Computed values

MgCuP (space group F-43m) by PET-OMat-S (machine-learned potential) → unit cell volume 197.6 Å³, number of atoms in the cell 12
Ca2Cu2Ga (space group C2/m) by PET-OMat-S (machine-learned potential) → unit cell volume (10 atoms) 209.7 Å³, volume per atom 20.97 Å³
MnFe7 (space group Fm-3m) by r2SCAN+rVV10 → unit cell volume 394.5 Å³, number of atoms in the cell 32
CsMgAgS2 (space group Cmme) by DFT-r2SCAN → unit cell volume 551.8 Å³, number of atoms in the cell 20
ordered AlP0.75Sb0.25 (space group Amm2) by DFT-PBE → unit cell volume 367.7 Å³, number of atoms in the cell 16, volume per atom 22.98 Å³
thortveitite-type Mg2As2O7 (space group C2/m) by DFT-PBEsol → unit cell volume 261.4 Å³, number of formula units Z 2
BiAuO2 (space group P2_1/m) by DFT-r2SCAN → unit cell volume 140.4 Å³, number of formula units Z 2
TiPtSi2 (space group Pmn2_1) by DFT-PBEsol → unit cell volume 113.8 Å³, number of atoms in the cell 8